First-principles data

- BiIn2IrO8 (Cmmm), -0.8% biaxial strain in the (001) plane: SevenNet-l3i5 (machine-learned potential) volume per atom 13.1 Å³ per atom